W5Mo4 in C2/m, No. 12 by r2SCAN => Im ε_inter at ħω = 0.5 eV 26, Im ε_inter at ħω = 0.75 eV 25, Im ε_inter at ħω = 1 eV 22, Im ε_inter at ħω = 1.25 eV 18, Im ε_inter at ħω = 1.5 eV 20, Im ε_inter at ħω = 2 eV 29
Ag4AuSb in Pm by r2SCAN => density of states at the Fermi level with spin-orbit coupling 0.27 per eV per atom
CsSi(P2O7)F in P21 by r2SCAN (remark: signs depend on the cell's orientation) => bare electronic contribution to r22 -0.31 pm/V, bare electronic contribution to r43 0.26 pm/V, bare electronic contribution to r61 0.12 pm/V, bare electronic contribution to r32 0.25 pm/V, bare electronic contribution to r12 0.11 pm/V, bare electronic contribution to r63 0.04 pm/V
Si2N2O in Cmc21, No. 36, fluorine–oxygen defect pair (FO–ON) by HSE06 => total magnetisation (charge state +2) 0 μB, total magnetisation (charge state 0) 0 μB, total magnetisation (charge state -2) 0 μB